Simulation summary

CGe9Si2 (No. 156) by PET-MAD-S 1.6 (machine-learned potential) → K0 78 GPa
ZnHg4Se2Te3 (I-4m2) by PET-MAD-S 1.6 (machine-learned potential) → K0 43 GPa